DFT results

* NbCr2/GaN (10-10) contact: r2SCAN with HSE06 band edges (remark: this method failed its lab check) φ_Bn 0.67 eV, φ_Bp 2.48 eV
* Hf (10-10) [P63/mmc] on a LiTa3O8 (010) [C2/c] substrate: r2SCAN+rVV10 with HSE06 band edges (remark: this method failed a lab check: a barrier's change between two metals on one substrate) φ_Bn 0.26 eV, φ_Bp 4.65 eV
* NdSb (100) [Fm-3m] on a Ba2ZrO4 (001) [I4/mmm] substrate: r2SCAN+rVV10 with HSE06 band edges (remark: this method failed a lab check: a barrier's change between two metals on one substrate; 4f levels left out) φ_Bn 1.10 eV, φ_Bp 3.51 eV
* Al (111) [Fm-3m] on a SrBi2O4 (100) [C2/m] substrate: r2SCAN+rVV10 with HSE06 band edges (remark: this method failed a lab check: a barrier's change between two metals on one substrate) φ_Bn 0.92 eV, φ_Bp 2.61 eV
* Mo/Cd2SeTe (110) contact: r2SCAN with HSE06 band edges (remark: this method failed a lab check: a barrier's change between two contacts on one III–V crystal; this method failed a lab check: a barrier's change between two nitrides or other such compounds on Si or Ge) φ_Bn -0.40 eV, φ_Bp 1.50 eV
* Cu (111)/corundum-type Al2O3 (0001) interface: r2SCAN+rVV10 with HSE06 band edges φ_Bn 5.11 eV; vs measured: Cu on Al2O3 (amorphous): Schottky barrier for electrons 3.6 eV (ALD film on (100) Si, not crystallized, internal photoemission)
* LaZn5 (10-10) [P6/mmm] on a MgGeP2 (110) [I-42d] substrate: r2SCAN+rVV10 with HSE06 band edges (remark: this method failed a lab check: a barrier's change between two metals on one substrate) φ_Bn 0.70 eV, φ_Bp 1.38 eV
* Ta (110)/brookite-type TiO2 (110) interface: r2SCAN+rVV10 with HSE06 band edges φ_Bn 0.267 eV